DFT results

With HSE06, we obtain for tetragonal Sr2ZrRuO6 [I4/m, No. 87] ((001) in-plane biaxial strain of -1.5%) a largest spin moment on one atom of 1.556 μB.
With HSE06, we obtain for orthorhombic indium oxide chloride [Pmmn, No. 59] a theoretical least direct gap of 4.29 eV.
With r2SCAN, we obtain for hexagonal HfNbN2 [P-6m2, No. 187] (remark: doubtful) an electrons' mean free path at 300 K of 3.405 nm.
With LDA, we obtain for a neutral vacancy on the Y sublattice in M'-type yttrium orthotantalate (24-atom host supercell) a net spin moment of the cell of 3 μB and a largest spin moment on one atom of 0.522 μB.
With r2SCAN+rVV10, from the optical spectrum, we obtain for trigonal Li4Zn5Si3 [P3m1, No. 156] a plasma energy of the free electrons of 4.06 eV.
With PBE, we obtain for orthorhombic In2GaAlAs2P2 [Pmm2, No. 25] (1/1 superlattice) a density of 4.482 g/cm³, a mean distance to the nearest neighbour of 2.479 Å, a lattice constant a of 4.109 Å, a lattice constant b of 8.277 Å, a lattice constant c of 5.862 Å and a mean distance from As to its 4 nearest neighbours of 2.562 Å.
Calculations on wurtzite zinc monosulfide [P63mc, No. 186] with PBE+D3(BJ) yield a lowest optical phonon at the zone centre (negative if imaginary) of 62.93 cm⁻¹.
Calculations on cubic LiPd2Sb [Fm-3m, No. 225] (element: Sb) with PBEsol, harmonic yield a root-mean-square displacement of Sb along one axis at 298 K by PBEsol of 0.101 Å.
With r2SCAN+rVV10, we obtain for orthorhombic Na2CdSe2 [P212121, No. 19] a volume of 25.8 Å³ per atom.
Calculations on Al2AsSb [P3m1] (+2% uniaxial strain along [1-100]) with LDA (remark: doubtful: the gap is so narrow that the bands may be inverted) yield an electron effective mass of 0.19 electron masses.
Calculations on a free-standing 2D crystal of ordered W0.5Mo0.5S2 (-2% in-plane uniaxial strain perpendicular to the shortest lattice vector) with PBEsol yield a hole mass (harmonic mean over directions) of 0.501 m_e, an energy relative to the unstrained cell of 5.700 meV/atom and a uniaxial stress, positive in tension of -3.039 N/m.
Calculations on tetragonal ScBeC [P4/nmm, No. 129] with r2SCAN yield a volume of 11.3 Å³ per atom.
With r2SCAN+rVV10, from the Fermi surface, we obtain for tetragonal lanthanum monohydride [P42/mmc, No. 131] a mean plasma frequency of 3.78 eV.
As measured, SrO2 (I4/mmm) has a density of 4.78 g/cm³ (tetragonal, 298 K). Calculations on tetragonal strontium dioxide [I4/mmm, No. 139] with PBE yield a density of 4.59 g/cm³, an energy above competing phases of -61 meV/atom and a cohesive energy of 4.49 eV/atom.
With PBE0@PBE, we obtain for rhombohedral CdPdF6 [R-3, No. 148] (with the lattice vectors of CdSnF6) a theoretical smallest direct gap of 4.540 eV.
With r2SCAN, we obtain for cubic MgMn2H4 [Fd-3m, No. 227] a volume of 8.2 Å³ per atom.